DFT results

Zr4C2NO in Imma by BEEF-vdW (remark: doubtful: it includes the strain energy of another functional's geometry) => relative energy E_rel (reference: Cmmm ordering) -20.54 meV/atom